With r2SCAN+rVV10, we obtain for CsBrF2 (R-3m) a mean atomic volume of 22.6 Å3/atom.
With DFT (r2SCAN), we obtain for Na2ZnSnS4 (I-42m) an E_f of -0.95 eV per atom.